Simulation summary

r2SCAN predicts that Sr2Cu3O4Cl2 (I4/mmm) has an average phonon frequency of 249 1/cm, a Debye temperature from the first moment of the phonon density of states of 478 K, a largest gap in the vibrational density of states (VDOS) of 0 1/cm, a zero-point energy correction of 46.3 meV/atom and a specific heat capacity at constant volume cV (T = 298 K) of 0.472 J/g·K. r2SCAN gives Sc4Cu2AgGa (R-3m) a reflectivity (450 nm) of 41 %, a reflectivity (550 nm) of 39 %, a reflectivity (633 nm) of 44 % and a reflectivity (650 nm) of 44 %. r2SCAN gives Ca2Pd5Zn2In (P4/mbm, #127) a Re εr at 633 nm wavelength of -8.2 and a dielectric loss factor ε″ at 633 nm wavelength of 12. HSE06 predicts that C15H12N2O4S (P-1) has a calculated energy gap of 2.38 eV. r2SCAN gives Mg2AgAlS4 (Fmm2, #42) a calculated energy gap of 2.95 eV. r2SCAN gives MoNiPt4 (P2/c, #13) a largest sphere-integrated spin magnetisation of 1.02 μB. r2SCAN+rVV10 gives the CaTbAlTe4(100) surface (Pnma, #62) a specific surface energy of 0.59 J/m². r2SCAN+rVV10 gives Rb2AuSb (Cmcm, #63) an effective mass of holes in the b direction of 1.4 mₑ, an a-axis hole effective mass of 2.7 mₑ and a hole effective mass along the c axis of 3.0 mₑ. r2SCAN gives Y3PtSn2 (Pnma, #62) a number of electrons in occupied 5p states per Sn atom of 3.2 and a band center ε_5p − EF of occupied Sn states of -2.25 eV. a dielectric-dependent hybrid+SOC predicts that KSbO3/LaAl0.75Sc0.25O3 on NdGaO3(001) (remark: this method failed a lab check: barrier for electrons) has a ΔEc (LaAl0.75Sc0.25O3 relative to KSbO3) of 4.635 eV. PBEsol predicts that Ca2MgCoRh (C2/c, #15) has a crystallographic density Dx of 4.301 g/cm³, a mean nearest-neighbor separation of 2.690 Å, an a-axis length of 9.894 Å, a b lattice parameter of 5.289 Å, a lattice parameter c of 8.772 Å and an interaxial angle β in the conventional cell of 116.4 degrees. r2SCAN predicts that NiInCr4Se8 (F-43m, #216) has a vibrational Helmholtz energy A_vib at 50 K of 32 meV/atom, a vibrational Helmholtz energy A_vib at 100 K of 28 meV/atom, a vibrational Helmholtz energy A_vib at 200 K of 10 meV/atom, a vibrational Helmholtz energy A_vib at 298 K of -19 meV/atom, a vibrational Helmholtz energy A_vib at 600 K of -150 meV/atom and a vibrational Helmholtz energy A_vib at 1000 K of -383 meV/atom.